{"compound": "C₁₆H₁₆CdO₁₀S", "space_group": "#5", "method": "r²SCAN+rVV10 shifted to the HSE06 gap", "refractive index (589 nm, 10° from c)": 1.75, "refractive index along the b axis at 589 nm": 1.75, "principal refractive index at 589 nm (11° from a)": 1.86}
{"compound": "ordered Rb₀.₅K₀.₅PbSb", "space_group": "#156", "method": "r²SCAN shifted to the HSE06 gap + SOC", "index of refraction at 589 nm for light polarized perpendicular to the c-axis": 4.03, "nc(589 nm)": 2.89}
{"compound": "Li₃Y₃VS₈", "space_group": "#166", "method": "r²SCAN shifted to the HSE06 gap", "index of refraction at 589 nm for light polarized perpendicular to the c-axis": 2.79, "nc(589 nm)": 2.55}
{"compound": "BiZnInF₆", "space_group": "#149", "method": "r²SCAN shifted to the HSE06 gap + SOC", "index of refraction at 589 nm for light polarized perpendicular to the c-axis": 1.81, "nc(589 nm)": 1.78}
{"compound": "C₁₅H₁₃NO", "space_group": "#9", "method": "r²SCAN+rVV10 shifted to the HSE06 gap", "refractive index (589 nm, 50° from c)": 1.74, "refractive index along the b axis at 589 nm": 1.85, "principal refractive index at 589 nm (22° from a)": 2.19}
{"compound": "Ca₃(BO₃)P", "space_group": "#194", "method": "r²SCAN shifted to the HSE06 gap", "index of refraction at 589 nm for light polarized perpendicular to the c-axis": 2.36, "nc(589 nm)": 2.20}
{"compound": "Ba2SrAs2", "space_group": "P-3m1", "method": "r²SCAN+rVV10 shifted to the HSE06 gap", "index of refraction at 589 nm for light polarized perpendicular to the c-axis": 3.29, "nc(589 nm)": 3.02}
{"compound": "Mn₅O₉F", "space_group": "#1", "method": "r²SCAN+U+rVV10 shifted to the HSE06 gap", "refractive index at 589 nm normal to the bc plane": 2.18, "refractive index at 589 nm for light polarized at 31° to b": 2.74, "refractive index (589 nm, 49° from c)": 2.87}
{"compound": "BaSc₂O(BO₃)₂", "space_group": "#155", "method": "r²SCAN shifted to the HSE06 gap", "index of refraction at 589 nm for light polarized perpendicular to the c-axis": 1.62, "nc(589 nm)": 1.64}
{"compound": "RbPbMn2Cl8", "space_group": "P-3", "method": "r²SCAN+U+rVV10 shifted to the HSE06 gap", "index of refraction at 589 nm for light polarized perpendicular to the c-axis": 1.65, "nc(589 nm)": 1.93}
{"compound": "(NH₄)₂SrFe(CN)₆·2H₂O", "space_group": "#15", "method": "r²SCAN+rVV10 shifted to the HSE06 gap", "principal refractive index at 589 nm (44° from a)": 1.69, "refractive index (589 nm, 28° from c)": 1.71, "refractive index along the b axis at 589 nm": 1.73}
{"compound": "Na₂MnTe₂", "space_group": "#72", "method": "r²SCAN+rVV10 shifted to the HSE06 gap", "a-axis refractive index at 589 nm": 2.52, "refractive index along the b axis at 589 nm": 2.48, "nc(589 nm)": 2.59}